First-principles data

Dy3SnC in Pm-3m, (100) slab, outermost layer DySn, subsurface Dy2C and, on the other side, outermost layer Dy2C, subsurface DySn by r²SCAN => avg. surface energy γs 1.09 J/m², average of the principal surface stresses (mean of both faces, tension positive) 1.7 N/m
MgNi2Sn in Fm-3m, (111) surface, ending in Mg over Ni and, on the other side, ending in Ni over Sn by r²SCAN => avg. surface energy γs 1.37 J/m², average of the principal surface stresses (mean of both faces, tension positive) 1.8 N/m
Sc4ZrO in C2/c, (100) slab, outermost layer half a plane of Sc, subsurface O and, on the other side, outermost layer half a plane of Sc, subsurface Sc and Zr by r²SCAN => avg. surface energy γs 1.41 J/m², average of the principal surface stresses (mean of both faces, tension positive) 0.4 N/m
Ca2GeS4 in Pnma, (010) surface, ending in half a plane of Ca over S by r²SCAN+rVV10 => avg. surface energy γs 0.75 J/m², ESS − EV (filled surface states) 0.80 eV, average of the principal surface stresses (mean of both faces, tension positive) 0.2 N/m
CdZnSeS in P3m1, (10-12) surface, ending in half a plane of Cd over Se and, on the other side, ending in half a plane of Cd over S by r²SCAN => avg. surface energy γs 0.63 J/m², ESS − EV (filled surface states) 0.83 eV, average of the principal surface stresses (mean of both faces, tension positive) 0.1 N/m
TmNi4Cd in F-43m, (111) slab, outermost layer Cd, subsurface Ni and, on the other side, outermost layer 3 Ni, subsurface Tm by r²SCAN => avg. surface energy γs 1.93 J/m², average of the principal surface stresses (mean of both faces, tension positive) 1.3 N/m
MgCdS2 in P-4m2, (100) slab, outermost layer MgCdS2, subsurface MgCdS2 by r²SCAN => avg. surface energy γs 0.56 J/m², ESS − EV (filled surface states) 0.12 eV, average of the principal surface stresses (mean of both faces, tension positive) 0.0 N/m
Heusler ScNi2In, (111) slab, outermost layer Ni, subsurface In and, on the other side, outermost layer Sc, subsurface Ni by r²SCAN => avg. surface energy γs 1.68 J/m², average of the principal surface stresses (mean of both faces, tension positive) 1.5 N/m
Y3C in Immm, (011) slab, outermost layer Y, subsurface C and, on the other side, outermost layer Y, subsurface Y and C by r²SCAN+rVV10 => avg. surface energy γs 1.12 J/m², average of the principal surface stresses (mean of both faces, tension positive) 0.9 N/m
MgCdTe2 in I-42d, (001) slab, outermost layer Mg (out of MgCd), subsurface 2 Te and, on the other side, outermost layer Cd (out of MgCd), subsurface 2 Te by r²SCAN+rVV10 => avg. surface energy γs 0.54 J/m², ESS − EV (filled surface states) 0.59 eV, average of the principal surface stresses (mean of both faces, tension positive) -0.2 N/m
MgCu2-type ScAl2, (100) slab, outermost layer Sc, subsurface 2 Al and, on the other side, outermost layer 2 Al, subsurface Sc by r²SCAN => avg. surface energy γs 1.64 J/m², average of the principal surface stresses (mean of both faces, tension positive) 1.7 N/m
L21 Pd2ZrAl, (111) slab, outermost layer Pd, subsurface Al and, on the other side, outermost layer Zr, subsurface Pd by r²SCAN => avg. surface energy γs 1.79 J/m², average of the principal surface stresses (mean of both faces, tension positive) 3.3 N/m